Computed values

LaMgPt2P2 (P-3m1) by DFT-r2SCAN → plasma energy 4.25 eV, root-mean-square Fermi velocity 7.97 ×10⁵ m/s, resistivity–mean free path product (ρλ) 22.1 ×10⁻¹⁶ Ω m², plasma frequency along the direction where it is lowest 1.62 eV, maximum plasma frequency 5.08 eV, resistivity scaling figure of merit ρλ for the best axis 15.5 ×10⁻¹⁶ Ω m²
VTe2 (R3m) by DFT-HSE06 → theoretical E_gap 0.4 eV
ordered Mg1.5Cd0.5Cu (P4/mmm) by DFT-HSE06 (remark: doubtful: it relaxed to a cell whose proportions differ from the given one's by over 8%) → theoretical E_gap 0.0 eV
ordered Mg0.5Hg0.5S (P3m1) by HSE06+SOC → Seebeck coefficient at zero doping and T = 900 K -659 μV K⁻¹
BaSr2Lu2O6 (I4/mmm), using the BaSr2Sc2O6 cell parameters by SCAN+rVV10 → effective mass of electrons 1.02 m0
PdSnSe4 (C2/m), 2D sheet, 1 monolayer by HSE06+D3 → cleavage energy 0.3 J m-2
Y2RuPt (P4/mmm), (001) surface, ending in Y over Ru by DFT-r2SCAN → workfunction 3.0 eV
CsKMn2Br6 (C2/c) by r²SCAN+U+rVV10 → θ_CW -49 K
La6AsP2S3 (C2/m) by r²SCAN+rVV10 → E_f -2.2 eV atom⁻¹
crystalline Zr3Mg on a-ZrO2 by DFT-r2SCAN (remark: a learned potential made the glass) → metal work function after separation from the dielectric 3.671 eV, unrelaxed interfacial separation energy per unit area 4.263 J m-2
rhombohedral BaTiO3, Cu replacing Ba (CuBa) by r²SCAN with HSE06 band edges → ZPL position for electron capture by a center of charge +1 2.41 eV, relaxation energy for electron capture in charge state +1 0.97 eV, average phonon energy for electron capture in charge state +1 69 meV, lower limit of the Huang-Rhys parameter for electron capture at q = +1 14.1, classical NMP barrier (e⁻ capture, initial charge state +1) 0.53 eV, emission peak energy for radiative electron capture in charge state +1 1.44 eV
Ac(NO3)2Br (C2/c) by DFT-r2SCAN → Bader volume averaged over Ac sites 22.9 Å3, Bader volume averaged over N sites 5.5 Å3, Bader volume averaged over Br sites 38.4 Å3, Bader volume averaged over O sites 13.9 Å3